Simulation summary

| compound | space group | system | functional | remark | result |
|---|---|---|---|---|---|
| Cu6AuSi | P-6m2 | - | r2SCAN meta-GGA | - | width of hyperbolic range 0.00 eV; mean interband ε2 from 800 to 2500 nm 57 |
| hexagonal boron nitride | - | carbon-magnesium pair (C_N–Mg_B) | HSE06 hybrid DFT | - | net spin moment (charge +1) 1 μB; net spin moment (charge 0) 0 μB |
| CdSiBi2 | I-42d | - | Boltzmann equation in r2SCAN+rVV10 | without scattering by electrons; metallic, and in good metals electrons carry most of the heat; the lattice part leaves out scattering by electrons, so may be too high | ratio of the best direction's lattice thermal conductivity to the worst's at 300 K by the Boltzmann equation in r2SCAN 1.21; lattice thermal conductivity in its worst direction at 300 K by the Boltzmann equation in r2SCAN 1.04 W/(m K); mean lattice thermal conductivity at 300 K by the Boltzmann equation in r2SCAN 1.18 W/(m K) |
| In2AlP3 | Pm, no. 6 | silicon-on-aluminum substitution (Si_Al) (site 2 of 2), substitution level 1/4 | r2SCAN meta-GGA | - | substitution energy 2.14 eV |
| La5Zn2Bi | I4/mcm | - | r2SCAN meta-GGA | - | states at Fermi level with spin-orbit coupling 0.74 per eV per atom |
| GaAlNBi | Pmn21 | +3.6% biaxial strain in the (010) plane | v2-sregTM | - | calculated band gap 0.00 eV |
| Zr6CoGa2 | P-62m, no. 189 | neutral cobalt vacancy (V_Co), Co-rich conditions | r2SCAN meta-GGA | - | formation energy 1.42 eV |
| TiRh4Zn2In | P4/mmm, no. 123 | - | r2SCAN meta-GGA | - | unscreened plasma energy of free electrons 3.65 eV; least unscreened plasma energy over polarisations 3.56 eV; lowest plasmon 13.53 eV; sunlight absorbed by an opaque piece 45 %; daylight through a 10 nm film 17 %; width of hyperbolic range 0.00 eV |
| InHgBi2Sb2 | Pm, no. 6 | - | PET-OMat-S (machine-learned potential) | - | lowest optical phonon at the zone centre (negative if imaginary) 29.91 cm⁻¹ |
| Fe2SnSb2 | C2/c, no. 15 | - | r2SCAN meta-GGA | - | states at Fermi level with spin-orbit coupling 0.62 per eV per atom |
| Ag3SbSe3 | P2_1/c, no. 14 | - | r2SCAN meta-GGA | - | electron effective mass 0.52 electron masses |
| BT2 (BaTi2O5) | Pnma, no. 62 | iron-on-titanium substitution (Fe_Ti), 4c position, (x, y, z) = (0.27, 0.25, 0.9), growth chemical potentials minimizing the defect's E_form | r2SCAN with HSE06 band edges | - | formation energy with Fermi level in mid gap 0.92 eV |
| a-Sc0.9La0.1O1.5 deposited on gallium nitride | - | - | dielectric-dependent PBE0 | a learned potential made the glass | calculated insulator gap 5.880 eV |
| Ba8PdPtAg2 | P2/m, no. 10 | - | r2SCAN meta-GGA | - | states at the Fermi level per eV per atom of its element (Ba 5d) 0.63; states at the Fermi level per eV per atom of its element (Pd 4d) 0.041; states at the Fermi level per eV per atom of its element (Pt 5d) 0.044; states at the Fermi level per eV per atom of its element (Ag 4d) 0.015 |
| Dy3Ni2Ge3 | Cmcm | - | HSE06 hybrid DFT | - | bulk modulus in HSE06 103 GPa; shear modulus in HSE06 70 GPa; Young's modulus in HSE06 171 GPa |
| ordered Ta0.5Nb0.5Al3 | P4/mmm, no. 123 | - | HISS | - | volume 16.8 Å³ per atom |
| Ag2HgSnSe2Te2 | Fmm2, no. 42 | - | HISS+SOC | doubtful | calculated band gap 0.42 eV |
| Li3HoSb2(10-10) slab | P-3m1, no. 164 | terminated by Li (out of LiSb) over Sb (out of LiSb) and LiHo | r2SCAN meta-GGA | - | surface energy 0.77 J/m² |
| V2CP MAX phase | P63/mmc | - | r2SCAN meta-GGA | - | electron phonon coupling lambda 0.35; three lowest branches share of lambda 21 %; superconducting temperature 0.20 K; superconducting temperature anisotropic 0.25 K; superconducting temperature by McMillan's formula 0.22 K; superconducting temperature by Allen and Dynes formula 0.23 K |
| BiI3 | P-31m | holes | HSE06 with spin–orbit coupling | - | Seebeck coefficient at 300 K (doping 1e+18 per cm³) 575 μV/K; Seebeck coefficient at 300 K (doping 1e+19 per cm³) 380 μV/K; Seebeck coefficient at 300 K (doping 1e+20 per cm³) 211 μV/K; Seebeck coefficient at 300 K (doping 1e+21 per cm³) 83 μV/K |
| CaCuVTe3 | P2_1/m, no. 11 | at 300 kelvin | r2SCAN+rVV10 | - | cubic forces at classical thermal displacements percent of harmonic 24; four phonon percent of heat carrying phonons scattering 17; tunnelling percent of conductivity 14 |
| Rb3CuTe2 | R-3c | - | r2SCAN+rVV10 | - | energy above hull 57 meV/atom; cohesive energy 2.84 eV/atom; density 3.59 g/cm³; formation energy with spin-orbit coupling -0.894 eV/atom |
| BiGaS3 | Ama2, no. 40 | - | r2SCAN and r2SCAN+rVV10 | - | electronic permittivity 6.84; ionic permittivity 8.87; refractive index 2.62; birefringence 0.457; reflectance below the gap 0.200; electronic polarisability 20.1 Å³ per formula unit |
| La7RhBr12 | R-3 | - | r2SCAN+rVV10 | - | nearest neighbours (La–Rh) 2.84 Å; nearest neighbours (La–Br) 3.03 Å |